Calculated properties

* tetragonal Mn$_6$GaAl (P4/mmm): r²SCAN nearest neighbours (Mn–Al) 2.67 Å, nearest neighbours (Mn–Mn) 2.67 Å, nearest neighbours (Mn–Ga) 2.68 Å
* monoclinic Rb$_3$Tm$_2$PuS$_6$ (C2/m): HSE (remark: 4f levels left out) calculated least direct gap 2.85 eV
* monoclinic Ba$_2$MgSi$_2$O$_7$, antisite Ba on the Mg sublattice: r2SCAN with HSE06 band edges unpaired electrons (charge +1) 1, unpaired electrons (charge 0) 0.00
* SrSn (111) (Cmcm)/SrTiO$_3$ (110) (Pm-3m): r2SCAN+rVV10 with HSE06 band edges (remark: this method failed a lab check: a barrier's change between two metals on one substrate) electron barrier 0.09 eV, hole barrier 3.25 eV
* Mg2BiSe (R-3m): r²SCAN permittivity at 633 nm (ε1) 0.59, permittivity at 633 nm (ε2) 8.0
* CrPdP (P-62m), (10-10) surface, 21.9 Å film: GGA-PBEsol work function 4.36 eV
* trigonal MgMnTeO$_6$ (P312), at 600 K: r2SCAN+U frequency below which heat is carried in 100 nm grains (50%) 111 cm-1, frequency below which heat is carried in 100 nm grains (90%) 278 cm-1
* VWSe2S2 (P-6m2): r2SCAN+rVV10 mean Bader charge (V) 1.33 e, mean Bader charge (W) 1.48 e, mean Bader charge (Se) -0.66 e, mean Bader charge (S) -0.74 e